Calculated properties

CsNi<sub>2</sub>F<sub>6</sub> [Fd-3m], (110) surface plane, outermost layer a half-occupied layer of F, subsurface Ni / DFT-r2SCAN / work function 6.7 eV
Ti<sub>2</sub>Ni [I4/mmm], (100) surface plane, 13.4 Å film / DFT-HSE06 / work function 3.5 eV
CeErS<sub>3</sub> [P2<sub>1</sub>/m], (001) surface plane, outermost layer S, subsurface S and Ce / DFT-r2SCAN / work function 5.8 eV
NbW<sub>4</sub> [R-3m], (01-15) surface plane / DFT-r2SCAN / work function 4.7 eV
TiBeB [P6<sub>3</sub>/mmc], (10-14) surface plane / DFT-r2SCAN / work function 4.4 eV
Rh<sub>3</sub>Cu<sub>7</sub> [C2/m], (110) surface plane, 3.5 Å film / HISS / work function 4.6 eV
Ba3AgPb3 [C2/m], (10-1) surface / DFT-r2SCAN / work function 2.6 eV
TaRhCu [Pnma], (013) surface plane / DFT-r2SCAN / work function 4.6 eV
Zr<sub>2</sub>Co [I4/mcm], (101) surface plane / DFT-r2SCAN / work function 3.7 eV
Zr<sub>3</sub>Rh<sub>7</sub>Si<sub>4</sub> [C2/m], (112) surface plane, outermost layer RhSi<sub>2</sub>, subsurface Rh / DFT-r2SCAN / work function 4.6 eV
Ca<sub>2</sub>BiPtO<sub>6</sub> [P2<sub>1</sub>/c], (111) surface plane, outermost layer O, subsurface 3 O / DFT-r2SCAN / work function 5.1 eV
WSnS<sub>4</sub> [C2/m], 2D sheet, 4 layers / rev-vdW-DF2 (remark: doubtful) / work function 6.1 eV